Simulation summary

Task: estimate the r2SCAN result for Ga1 Mg3 Ni4 (I4/mmm, #139).
Answer: absolute value of the nuclear quadrupole coupling constant of gallium 2.79 MHz and frequency of the uppermost Ga NQR line 1.40 MHz

Task: estimate the r2SCAN result for Hf4AlC3 (P63/mmc).
Answer: formation energy from the elements -0.95 eV per atom

Task: estimate the r²SCAN with HSE06 band edges result for Hf(Y) in F5 Sr1 Y1 (C2/c, #15) (in the growth limit that most favours this defect).
Answer: E_form at the VBM (q = +1) -7.05 eV and E_form at the VBM (q = -1) 9.89 eV

Task: estimate the r2SCAN result for Al1 Ba2 Cu1 (Amm2, #38).
Answer: average Bader volume of Ba 34.7 Å3, average Bader volume of Cu 36.4 Å3 and average Bader volume of Al 31.9 Å3

Q: What does r²SCAN+U give for Cr1 Nb1 O4 (C2/m, #12) (absolute temperature 300 K)?
A: The intragranular κ_lat along the a axis (grain size 100 nm) is 8.8 W/m-K, the grain-interior phonon thermal conductivity parallel to b at 100 nm grain size is 16 W/m-K and the lattice contribution to the thermal conductivity along c within one grain of size 100 nm is 8.9 W/m-K.

Q: What does r2SCAN give for La2NiGa4Sn2 (I4/mmm)?
A: The mean Bader charge on lanthanum atoms is 1.32 e, the mean Bader charge on nickel atoms is -0.35 e, the mean Bader charge on gallium atoms is -0.34 e and the mean Bader charge on tin atoms is -0.47 e.

Q: What does r2SCAN give for Cu4 Ga2 Ti1 Zn1 (P4/mmm, #123)?
A: The absolute value of the nuclear quadrupole coupling constant of copper is 5.37 MHz, the frequency of the uppermost Cu NQR line is 2.74 MHz, the electric field gradient (EFG) Vzz at zinc nuclei is 2.46 ×10²¹ V/m², the asymmetry parameter of the electric field gradient at Zn is 0.00, the absolute value of the nuclear quadrupole coupling constant of zinc is 7.25 MHz and the frequency of the uppermost Zn NQR line is 2.17 MHz.

Task: estimate the r²SCAN+rVV10 result for the P-3m1 HfS2 (0001)/Pnnm FeP2 (010) interface.
Answer: work per unit area to separate the interface into two free surfaces 0.302 J/m^2, d_min (film–substrate) 2.16 angstrom and interface dipole potential step ΔV 0.0608 eV

Q: What does r²SCAN+rVV10 give for N2 V3 (R-3c, #167)?
A: The bulk modulus is 305 GPa.

Task: estimate the a fit to the RPA's screening (on r²SCAN's bands) result for Mg5CdS6 (C2/m).
Answer: screening parameter μ 1.29 Å⁻¹

Q: What does r²SCAN+U+rVV10 give for Br6 Cs2 Mg1 Mn1 (R-3m, #166)?
A: The conduction-band effective mass parallel to the ab plane is 0.39 m_0 and the electron mass parallel to the c-axis is 1.6 m_0.

Q: What does r2SCAN give for Al1 Cu1 S4 Zn2 (I-4, #82)?
A: The volume is 18.9 Å³/atom.

Q: What does r2SCAN give for Cu1 Ni4 Y1 (Cmmm, #65)?
A: The magnetization M is 0.14 μB per atom.

Task: estimate the MACE-MPA-0 (machine-learned potential) result for HfFe4Zn2Ge (P4/mmm).
Answer: bulk modulus 137 GPa

Q: What does WC give for Al4 Co1 Ni2 (C2/m, #12)?
A: The near-Fermi-level density of states (DOS, window half-width ≈ 0.2 eV) is 0.360 states/eV per atom.

Task: estimate the r²SCAN+D3(BJ) result for C32H16O6 (P21/c, #14) (external pressure of 3 GPa).
Answer: longest C–X distance (X = first-shell neighbor) 1.466 angstrom and volumetric strain -13.12 %

Q: What does r²SCAN+rVV10 give for Br1 I1 K4 O1 (I4mm, #107)?
A: The E above hull is 8 meV per atom, the E_coh is 2.94 eV per atom, the crystallographic density Dx is 2.81 g/cm^3 and the spin-orbit-corrected formation energy per atom is -1.582 eV per atom.

Q: What does r2SCAN give for Pd1 Rh2 Sc6 (Fmmm, #69)?
A: The formation energy from the elements is -0.64 eV per atom.

Q: What does r2SCAN give for a (211) slab of Ca1 Fe3 Mn4 O12 (Im-3, #204) (remark: perhaps lowered by a distortion)?
A: The surface energy per unit area is 1.08 J/m^2.

Q: What does r²SCAN+rVV10 shifted to the HSE06 gap give for Br7 Tc1 Tl3 (Cm, #8)?
A: The theoretical optical absorption onset relative to Eg is 0.09 eV, the direct-transition absorption onset at α = 10 × 10⁴ cm⁻¹ is 2.23 eV, the linear absorption coefficient (direct transitions, 589 nm) is 0.00 per μm and the photovoltaic efficiency limit of a 0.5 μm film from direct optical transitions is 18.6 %.

Task: estimate the r²SCAN+rVV10 with HSE06 band edges result for Ge(As) in As1 Sr1 (P-62m, #189) (4h site at (1/3, 2/3, 0.21)).
Answer: number of unpaired electrons per defect of charge +1 2 and number of unpaired electrons per defect of charge -1 0.00

Task: estimate the r²SCAN+U result for Ac6 Np1 O12 (R-3, #148).
Answer: depth of the other spin channel's band edge below the valence band maximum 0.00 eV and E_CBM(opposite spin) − E_CBM 0.13 eV

Q: What does r2SCAN give for Li2 P3 Pd5 (C2/c, #15)?
A: The formation energy from the elements is -0.60 eV per atom.

Q: What does r2SCAN give for Ge1 N3 P1 (P21, #4) (absolute temperature 300 K)?
A: The cutoff frequency for 50% of the phonon heat transport in 100 nm grains is 123 1/cm and the cutoff frequency for 90% of the phonon heat transport in 100 nm grains is 236 1/cm.